Calculated properties

According to optB88-vdW, YWB4 in P6/mmm has a D(E) averaged from about 0.2 eV below to about 0.2 eV above EF of 0.276 states/eV per atom. At the rVV10 level, HfZrTi2V2Ru2 in P-4m2 (fixed HfZrTi2Mn2Ru2 cell) shows a D(E) averaged from about 0.2 eV below to about 0.2 eV above EF of 1.282 states/eV per atom, a spin polarization near EF of -19.41 % and a largest atomic spin magnetic moment of 0.974 μ_B.